Simulation summary

| crystal | symmetry | method | remark | result |
|---|---|---|---|---|
| Hf1 Pt1 S2 Se2 | C2/m, no. 12 | LDA | - | cell volume (12 atoms) 249.2 Å³ |
| Fe2 Ni1 Pt1 | P2/m, no. 10 | PBE | - | cell volume 51.08 Å³; number of atoms in the cell 4 |
| Zn2PF | P-6m2 | LDA | - | cell volume (Z = 1) 63.87 Å³ |
| Mo3 S3 Se1 Te2 | Cm, no. 8 | r²SCAN+D3(BJ) | - | cell volume 376.7 Å³; number of formula units Z 2 |
| F7 P1 Sn1 | P-1, no. 2 | optPBE-vdW | - | cell volume 232.0 Å³; number of formula units Z 2; volume per atom 12.89 Å³ |
| ScSb | P63/mmc | PET-OMat-S (machine-learned potential) | - | cell volume (Z = 2) 126.7 Å³ |
| CuAu-ordered InGaP2 | P-4m2 | PBE | - | cell volume 95.04 Å³; number of formula units Z 1 |
| Ca3H2I4 | I4/mmm | rVV10 | - | cell volume (Z = 2) 683.0 Å³ |
| ZrVTa2Ti2C6 | P3m1 | PBEsol | - | cell volume (Z = 1) 126.5 Å³ |
| Ag1 Ba1 Pd1 Sr1 | F-43m, no. 216 | PET-OMat-S (machine-learned potential) | - | cell volume 488.0 Å³; number of atoms in the cell 16; volume per atom 30.50 Å³ |
| Ga1 In1 O3 | P6_3/mmc, no. 194 | PBE | - | cell volume 119.9 Å³; number of atoms in the cell 10 |
| 3R-CuInO2 | - | PET-OMat-S+D3(BJ) (machine-learned potential) | - | cell volume (hexagonal axes, Z = 3) 166.9 Å³ |
| HfAuSi | Pnma | r²SCAN | - | cell volume (Z = 4) 203.8 Å³ |
| S1 Sn1 U1 | P4/nmm, no. 129 | MACE-MPA-0 (machine-learned potential) | - | cell volume (6 atoms) 136.5 Å³; volume per atom 22.75 Å³ |
| CuIrS2 | R-3m | PET-OMat-S (machine-learned potential) | - | cell volume (hexagonal axes) 224.9 Å³; number of atoms in the cell 12 |
| K2CuBr4 | P4/mmm | PBEsol | doubtful | cell volume 228.8 Å³; number of atoms in the cell 7; volume per atom 32.69 Å³ |
| Ca1 Li2 Se4 Si1 | I-4, no. 82 | LDA | - | cell volume 394.9 Å³; number of atoms in the cell 16 |
| O3 Pb1 Se1 | P2_1/m, no. 11 | r²SCAN | - | cell volume 159.8 Å³; number of atoms in the cell 10 |
| Co1 Cs1 Np1 S3 | Cmcm, no. 63 | r²SCAN+rVV10 | - | cell volume (Z = 4) 622.8 Å³; volume per atom 25.95 Å³ |
| HoPO4 | I41/amd | MS2 | - | cell volume 280.3 Å³; number of atoms in the cell 24 |
| Nb2 Ti3 V4 | P-3m1, no. 164 | SevenNet-l3i5 (machine-learned potential) | doubtful: it relaxed to a cell whose proportions differ from the given one's by over 8% | cell volume 140.4 Å³; number of atoms in the cell 9; volume per atom 15.60 Å³ |
| Bi2 Sc3 | R-3m, no. 166 | PET-OMat-S (machine-learned potential) | - | cell volume (hexagonal axes) 816.9 Å³; number of atoms in the cell 30 |
| Cr1 N4 Ti3 | Pm-3m, no. 221 | BEEF-vdW | - | cell volume (8 atoms) 75.72 Å³ |
| Au1 Nd1 Sn1 | P6_3mc, no. 186 | PBEsol | - | cell volume 145.0 Å³; number of atoms in the cell 6 |
| Ir1 O4 Ti1 | Cmmm, no. 65 | r²SCAN | - | cell volume (Z = 2) 127.2 Å³ |
| As2 Ga4 Se1 Sn1 | I-42m, no. 121 | PET-MAD-S 1.6 (machine-learned potential) | - | cell volume (16 atoms) 398.3 Å³ |
| C17H17BrN2 | P-1 | r²SCAN+rVV10 | - | cell volume (74 atoms) 671.9 Å³ |
| Nb1 O2 | R3m, no. 160 | r²SCAN+D3(BJ) | - | cell volume (hexagonal axes) 110.4 Å³; number of atoms in the cell 9 |
| C1 N2 Nb2 W2 | Imm2, no. 44 | HSE06 | - | cell volume (Z = 2) 159.4 Å³ |
| Ba2YK5S6 | C2/m | PBEsol | - | cell volume 936.9 Å³; number of formula units Z 2 |
| Al1 Ga1 N2 | R3m, no. 160 | PET-MAD-S 1.6+D3(BJ) (machine-learned potential) | - | cell volume (hexagonal axes, 12 atoms) 129.7 Å³ |
| Ca1 Ge2 Ir2 | I4/mmm, no. 139 | r²SCAN | - | cell volume (10 atoms) 179.2 Å³ |